{"compound": "Ag₃Sb with nickel occupying 4 out of 18 silver sites", "method": "r²SCAN", "remark": "it fails the test of stability", "ΔV/V on formation from the elements [%]": -9.06, "formation energy relative to the pure elements [eV/atom]": 0.0779, "energy relative to the lowest-energy decomposition products [eV/atom]": 0.17}
{"compound": "Ag₉In₄ with aluminum occupying 3 out of 16 indium sites", "method": "r²SCAN", "ΔV/V on formation from the elements [%]": -5.39, "formation energy relative to the pure elements [eV/atom]": -0.0556, "energy relative to the lowest-energy decomposition products [eV/atom]": -0.0072}